Computed values

r²SCAN+rVV10 run on monoclinic Y4RhTe3 in P2/c finished: resistivity times mean free path along worst axis = 56.0 ×10⁻¹⁶ Ω m²
DFT-r2SCAN run on monoclinic Sr2Ni2ZrS5 in C2/m finished: resistivity times mean free path along worst axis = 665 ×10⁻¹⁶ Ω m²
DFT-r2SCAN run on tetragonal InGa2Sn2 in I4/mmm finished: resistivity times mean free path along worst axis = 25.5 ×10⁻¹⁶ Ω m²
r²SCAN+rVV10 run on tetragonal La5AuTe4 in I4/m finished: resistivity times mean free path along worst axis = 107 ×10⁻¹⁶ Ω m²
DFT-r2SCAN run on Y3PtAl3Ge2 in P-62m finished: resistivity times mean free path along worst axis = 28.2 ×10⁻¹⁶ Ω m²
DFT-r2SCAN run on monoclinic Y3Au2Si4 in C2/m finished: resistivity times mean free path along worst axis = 27.5 ×10⁻¹⁶ Ω m²
DFT-r2SCAN run on orthorhombic Sc6MnRu5 in Immm finished: resistivity times mean free path along worst axis = 15.5 ×10⁻¹⁶ Ω m²
DFT-r2SCAN run on Mg7Ga2Al2 in P-1 finished: resistivity times mean free path along worst axis = 17.1 ×10⁻¹⁶ Ω m²
DFT-r2SCAN run on triclinic BiPd2O4 in P-1 finished: resistivity times mean free path along worst axis = 289 ×10⁻¹⁶ Ω m²
DFT-r2SCAN run on Ho2RuB6 in Pbam finished: resistivity times mean free path along worst axis = 110 ×10⁻¹⁶ Ω m²
DFT-r2SCAN run on trigonal Y2MgRh3 in P-3m1 finished: resistivity times mean free path along worst axis = 20.3 ×10⁻¹⁶ Ω m²
DFT-r2SCAN run on LaMg2Ga2 in P4/mmm finished: resistivity times mean free path along worst axis = 15.0 ×10⁻¹⁶ Ω m²
DFT-r2SCAN run on tetragonal Sr2MgAu3In4 in P-4m2 finished: resistivity times mean free path along worst axis = 18.3 ×10⁻¹⁶ Ω m²
DFT-r2SCAN run on rhombohedral Zr2N in R-3m finished: resistivity times mean free path along worst axis = 44.3 ×10⁻¹⁶ Ω m²
DFT-r2SCAN run on orthorhombic Rh2IrGa4 in Cmmm finished: resistivity times mean free path along worst axis = 27.6 ×10⁻¹⁶ Ω m²
DFT-r2SCAN run on orthorhombic Hf3PdN in Cmcm finished: resistivity times mean free path along worst axis = 24.8 ×10⁻¹⁶ Ω m²
DFT-r2SCAN run on hexagonal Ti2RhPtAl2 in P-6m2 finished: resistivity times mean free path along worst axis = 17.1 ×10⁻¹⁶ Ω m², spin polarisation of current = -6 %
DFT-r2SCAN run on Zr5Mn4In in P4/mmm finished: resistivity times mean free path along worst axis = 103 ×10⁻¹⁶ Ω m²
DFT-r2SCAN run on tetragonal CaZrAs in I4/mmm finished: resistivity times mean free path along worst axis = 63.3 ×10⁻¹⁶ Ω m²
DFT-r2SCAN run on Zr2CuN in Cmcm finished: resistivity times mean free path along worst axis = 35.0 ×10⁻¹⁶ Ω m²
DFT-r2SCAN run on orthorhombic Ti5In6 in Immm finished: resistivity times mean free path along worst axis = 57.7 ×10⁻¹⁶ Ω m²
r²SCAN+rVV10 run on monoclinic Cs2YPaS4 in P2/m finished: resistivity times mean free path along worst axis = 442 ×10⁻¹⁶ Ω m²
DFT-r2SCAN run on triple perovskite NaBa3Os2O9 finished: resistivity times mean free path along worst axis = 172 ×10⁻¹⁶ Ω m², spin polarisation of current = 100 %
DFT-r2SCAN run on orthorhombic Ta5W3 in Cmmm finished: resistivity times mean free path along worst axis = 7.91 ×10⁻¹⁶ Ω m²